Simulation summary

cubic Cs3SbBr6 (Fm-3m, no. 225) was studied in r²SCAN+rVV10, where its volume of the conventional unit cell equals 1806 Å³ and its number of atoms in the cell equals 40. Within DFT (PBEsol), tetragonal ZrNb2N (zirconium niobium nitride) (P4/nmm, no. 129) is found to have a cell volume V (Z = 2) of 119.9 Å³. Within DFT (r2SCAN), orthorhombic InGaSe2 (indium gallium selenide) (I222, no. 23) is found to have a volume of the unit cell of 417.8 Å³, a number of atoms in the cell of 16 and a volume per atom of 26.11 Å³. Within r²SCAN+rVV10, trigonal Nd2O2S (P-3m1, no. 164) is found to have a unit-cell volume (5 atoms) of 92.40 Å³.